Simulation summary

## Mo9Se11 (space group P6_3/m), at 600 K
r2SCAN results
remark: metallic, and in good metals electrons carry most of the heat; the lattice part leaves out scattering by electrons, so may be too high
κL along a: 0.78 W/(m·K)
lattice thermal conductivity along the b axis: 0.78 W/(m·K)
lattice thermal conductivity along [001]: 1.7 W/(m·K)

## Li3SbO4 (space group P2/c), at 300 K
r2SCAN results
κL along a: 4.0 W/(m·K)
lattice thermal conductivity along the b axis: 4.2 W/(m·K)
lattice thermal conductivity along [001]: 5.3 W/(m·K)

## In2GeS (space group I-42d), at 600 K
r2SCAN+rVV10 results
κph: 3.5 W/(m·K)
lattice thermal conductivity without isotope scattering: 3.5 W/(m·K)
κL at 100 nm grain size: 2.2 W/(m·K)
thermal diffusivity due to phonons: 2.3 mm²/s
ρc_v: 1.49 MJ/(m³ K)
Cv-weighted anharmonic phonon linewidth as % of frequency: 2.4

## RbNdS2 (space group R-3m), at 600 K
r2SCAN+rVV10 results
κL along a: 2.0 W/(m·K)
lattice thermal conductivity along the b axis: 2.0 W/(m·K)
lattice thermal conductivity along [001]: 1.3 W/(m·K)

## AgAlCr4Se8 (space group F-43m), at 300 K
r2SCAN results
κph: 5.5 W/(m·K)
lattice thermal conductivity without isotope scattering: 5.6 W/(m·K)
κL at 100 nm grain size: 2.4 W/(m·K)
thermal diffusivity due to phonons: 3.1 mm²/s
ρc_v: 1.79 MJ/(m³ K)
Cv-weighted anharmonic phonon linewidth as % of frequency: 1.0

## Ba2HfTiN4 (space group P4mm), at 600 K
r2SCAN results
κph: 3.4 W/(m·K)
lattice thermal conductivity without isotope scattering: 3.4 W/(m·K)
κL at 100 nm grain size: 2.8 W/(m·K)
thermal diffusivity due to phonons: 1.5 mm²/s
ρc_v: 2.30 MJ/(m³ K)
Cv-weighted anharmonic phonon linewidth as % of frequency: 3.7

## In4GeSb2Te (space group I-42m), at 300 K
r2SCAN+rVV10 results
κL along a: 6.3 W/(m·K)
lattice thermal conductivity along the b axis: 6.3 W/(m·K)
lattice thermal conductivity along [001]: 5.6 W/(m·K)

## Gd2GeO5 (space group P21/c), at 600 K
r2SCAN results
κL along a: 1.2 W/(m·K)
lattice thermal conductivity along the b axis: 1.5 W/(m·K)
lattice thermal conductivity along [001]: 1.5 W/(m·K)